Simulation summary

Calculations on Cs1 F6 In2 Rb1 [I-4, tetragonal] with HSE yield a computed energy gap of 4.08 eV.
With HSE, we obtain for C2 Hg1 In1 Sc1 [P-4m2, tetragonal] a computed energy gap of 0.74 eV.